First-principles data

[RPBE] La4Sb2O(112) surface (I4/mmm, tetragonal): DFT-RPBE adsorption energy Ead of molecularly adsorbed N2 = -1.52 eV
[DFT (PBEsol)] SiS2 (P3221), at 4.5 GPa: lowest zone-centre optic mode frequency (negative when imaginary) = 78.85 1/cm, average high-frequency dielectric constant = 7.068, directionally averaged long-wavelength refractive index = 2.659, optical birefringence (extraordinary minus ordinary) = 0.184